Calculated properties

1. Tl2Pt2O7 (space group Fd-3m, no. 227): r2SCAN+rVV10 shear modulus 94 GPa, Young's modulus 245 GPa
2. MgP4 (space group P2_1/c, no. 14): DFT-HSE06 calculated band gap 1.20 eV
3. YCuZnAl2 (space group I4mm, no. 107): SCAN (remark: doubtful: it includes the strain energy of another functional's geometry) formation energy -0.54 eV per atom
4. KCuO2 (space group Cmcm), at 300 K: DFT-r2SCAN frequency below which heat is carried (50%) 118 cm-1, frequency below which heat is carried (90%) 340 cm-1
5. a-Ge32Si29Te39 (at.%): r2SCAN with HSE06's shift (remark: a learned potential made the glass) refractive index at 1550 nm 4.158
6. HfTiNi4Al2 (space group P4/mmm, no. 123): DFT-r2SCAN colour CIELAB (L*) 74, colour CIELAB (a*) -9, colour CIELAB (b*) 2, colour CIELAB (C*) 10
7. interface between Rh (001) and ZrO2 (001) (baddeleyite type): r2SCAN+rVV10 (remark: this method failed a lab check: a work of adhesion's change between two substrates) work of separation 1.78 J/m², work of adhesion (at most twice the metal's surface energy) 1.78 J/m², contact angle 115 degrees
8. NiGe2P3 (space group Cm, no. 8), at the lattice parameters of NiSi2P3: SCAN calculated band gap 0.00 eV
9. bridgmanite (MgSiO3) (space group Pnma, no. 62), F-on-O substitution, 4c site (0.47, 0.25, 0.6), most favorable growth conditions for this defect: r2SCAN with HSE06 band edges (remark: further charges may be stable) formation energy with Fermi level at valence band top (charge +1) -3.06 eV, formation energy with Fermi level at valence band top (charge 0) 4.06 eV, formation energy with Fermi level at valence band top (charge -1) 11.07 eV
10. Ta2Pd (space group P4/nmm, no. 129), sheared by +1.5% between the [001] and [100] axes: DFT-PBEsol lowest optical phonon at the zone centre (negative if imaginary) 82.30 cm⁻¹
11. InSbS3 (space group Pnma, no. 62), interstitial S: DFT-HSE06 transition level above valence band (+2/0) 0.97 eV, transition level below conduction band (+2/0) 1.17 eV
12. Ba3Pt3Ga8 (space group Immm, no. 71): DFT-r2SCAN elastic constant (C11) 120 GPa, elastic constant (C12) 43.7 GPa, elastic constant (C13) 40.6 GPa, elastic constant (C22) 71.9 GPa, elastic constant (C23) 27.9 GPa, elastic constant (C33) 131 GPa
13. a-Ge6As6Sb13Se75 (at.%): r2SCAN+rVV10 (remark: a learned potential made the glass) density 4.59 g/cm³
14. ScAgTe2 (space group P-4m2, no. 115): DFT-r2SCAN (remark: doubtful: it includes the strain energy of another functional's geometry) energy relative to the P-3m1 structure 58.98 meV/atom
15. C17H16O5 (space group P-1, no. 2): r2SCAN+rVV10 formation energy -0.20 eV per atom
16. HgZn3STe3 (space group P3m1, no. 156), neutral Zn monovacancy (next to 4 Te), supercell size: 32 atoms, reference: pure elements: TM (remark: doubtful: it includes the strain energy of another functional's geometry) formation energy 1.29 eV